* wurtzite-stannite Cu2GeHgS4 (No. 31): r²SCAN magnetic moment 0.00 μB per formula unit
* orthorhombic Al2Pt5Zn (No. 65): r²SCAN net magnetic moment 0.00 μB per formula unit